- C₉H₁₆BNS in Cc, #9: r2SCAN+rVV10 ΔEf -0.12 eV/atom